First-principles data

Crystal & Space group & Functional & Remark & Result \\
\hline
BaLaMnTe4 & P21/m & r²SCAN+rVV10 & has imaginary modes; may be too low, without LO-TO splitting & frequency of the highest phonon mode 236 cm^-1 \\
MgCd3Te4 & P-43m & r²SCAN+rVV10 & - & frequency of the highest phonon mode 263 cm^-1; highest LO phonon frequency at Γ 263 cm^-1; DOS-weighted average phonon frequency ω$_{av}$ 116 cm^-1; Debye temperature θ$_{D}$ from the average phonon frequency 223 K; max. phononic bandgap width 87 cm^-1; vibrational energy at 0 K 21.6 meV atom⁻¹ \\
BaSeS$_{3}$ & Pnma, #62 & r²SCAN+rVV10 & - & frequency of the highest phonon mode 389 cm^-1; DOS-weighted average phonon frequency ω$_{av}$ 174 cm^-1; Debye temperature θ$_{D}$ from the average phonon frequency 333 K; max. phononic bandgap width 80 cm^-1; vibrational energy at 0 K 32.3 meV atom⁻¹; specific heat at constant volume at 298 K 0.370 kJ/(kg K) \\
Lu$_{6}$RuO$_{12}$ & R$\bar{3}$, #148 & r²SCAN & may be too low, without LO-TO splitting & frequency of the highest phonon mode 647 cm^-1 \\